DFT results

At the PBE+U level, O5SiTl2V in P4/nmm shows a unit cell volume of 274.9 Å³, a number of formula units Z of 2 and a volume per atom of 15.27 Å³.
According to SevenNet-0 (machine-learned potential), Co6NiPd in Pm has a unit cell volume of 91.24 Å³, a number of formula units Z of 1 and a volume per atom of 11.40 Å³.